Simulation summary

crystal	space group	method	ratio of absorption cross-section to particle volume for a small sphere suspended in water at wavelengths of 400 to 700 nm [μm²/μm³]	ratio of absorption cross-section to particle volume for a small sphere suspended in water at wavelengths of 700 to 1350 nm [μm²/μm³]
tetragonal Sc₂HfIr₅B₂	P4/mbm	r2SCAN	11	3.7
tetragonal Ca₂ZrRh₄As₃	P4̄m2	r2SCAN	14	6.7
monoclinic La₈Zn₂Ga	C2/m	r2SCAN	15	3.8
orthorhombic ordered Ba₀.₅Sr₀.₅PtGa₂	Amm2	r2SCAN	25	6.1